Computed values

| compound | symmetry | method | result |
|---|---|---|---|
| Dy6CoTe2 | P-62m, No. 189 | r2SCAN+rVV10 | worst-axis resistivity scaling figure of merit ρ_0 × λ 46.3 ×10⁻¹⁶ Ω m²; degree of transport spin polarisation 35 % |
| LaRu2Ge2B | P4/mmm | DFT-r2SCAN | worst-axis resistivity scaling figure of merit ρ_0 × λ 20.0 ×10⁻¹⁶ Ω m² |
| ordered TaW0.5Mo1.5 | Cmmm, No. 65 | DFT-r2SCAN | worst-axis resistivity scaling figure of merit ρ_0 × λ 8.96 ×10⁻¹⁶ Ω m² |
| NdIr2Ge2 | P4/nmm, No. 129 | DFT-r2SCAN | worst-axis resistivity scaling figure of merit ρ_0 × λ 43.4 ×10⁻¹⁶ Ω m² |